La2Cu5Au (Amm2, orthorhombic)
functional: PET-OMat-S (machine-learned potential)
conventional cell volume (Z = 2): 315.0 Å³
volume per atom: 19.69 Å³

Cu2As (Fm-3m, cubic)
functional: PET-OMAD-S (machine-learned potential)
conventional cell volume: 177.8 Å³
number of formula units Z: 4

ZrHfMo4N6 (P-3m1, trigonal)
functional: DFT (PBE)
conventional cell volume: 129.3 Å³
number of formula units Z: 1
volume per atom: 10.78 Å³

FeCo4PdPt5Cu (Pm, monoclinic)
functional: MACE-MPA-0 (machine-learned potential)
conventional cell volume: 164.1 Å³
number of formula units Z: 1

Zr2InC MAX phase (P6_3/mmc, hexagonal)
functional: DFT-LDA
conventional cell volume (8 atoms): 139.0 Å³
volume per atom: 17.38 Å³

zeta-V2O5
functional: r²SCAN+D4
conventional cell volume: 515.8 Å³
number of formula units Z: 6
volume per atom: 12.28 Å³

YSc2InC (P4/mmm, tetragonal)
functional: PET-OMAD-S (machine-learned potential)
conventional cell volume (Z = 1): 99.36 Å³
volume per atom: 19.87 Å³

Co3AsO4F3 (R3, rhombohedral)
functional: PBE+U
conventional cell volume (hexagonal axes, 33 atoms): 543.8 Å³
volume per atom: 16.48 Å³

TaNi5 (P-1)
functional: DFT (PBEsol)
conventional cell volume (6 atoms): 68.34 Å³

Sm2RhIn (Fm-3m, cubic)
functional: DFT (PBE)
conventional cell volume: 398.1 Å³
number of atoms in the cell: 16
volume per atom: 24.88 Å³

Zr6SiAs2 (P-62m, hexagonal)
functional: hybrid DFT (HSE06)
conventional cell volume: 176.7 Å³
number of formula units Z: 1
volume per atom: 19.63 Å³

Mg2AuAlS4 (I-42m)
functional: hybrid DFT (HSE06)
conventional cell volume (Z = 2): 348.0 Å³

CuCl2 (Pbca, orthorhombic)
functional: DFT (r2SCAN)
conventional cell volume: 267.6 Å³
number of formula units Z: 4
volume per atom: 22.30 Å³

MgSn2Sb2 (Cmc21)
functional: DFT (PBEsol)
conventional cell volume: 548.9 Å³
number of atoms in the cell: 20
volume per atom: 27.44 Å³

MgB2S4 (I4/m, tetragonal)
functional: hybrid DFT (HSE06)
conventional cell volume: 243.7 Å³
number of atoms in the cell: 14
volume per atom: 17.41 Å³

PbGe7 (R3, rhombohedral)
functional: DFT (PBEsol)
conventional cell volume (hexagonal axes, 24 atoms): 538.2 Å³